DFT results

According to r2SCAN meta-GGA, Fe3Ge2Si in P6/mmm has a r2SCAN saturation magnetization μ_0M_s of 0.00 T.
According to r2SCAN meta-GGA, Mn6FeZnN2 in #123 has a r2SCAN saturation magnetization μ_0M_s of 0.00 T.